CaZnSiGeN₄ (space group No. 82) by LDA → cell volume V (Z = 2) 185.6 Å³
Cu₂HgPbSeTe₃ (space group No. 8) by SevenNet-0 (machine-learned potential) → cell volume V (Z = 2) 500.8 Å³
chalcopyrite LiAlTe₂ by optB88-vdW → cell volume V 484.2 Å³, number of atoms in the cell 16
Ti₂HfCN₂ (space group No. 44) by PET-OMAD-S (machine-learned potential) → cell volume V 123.4 Å³, number of formula units Z 2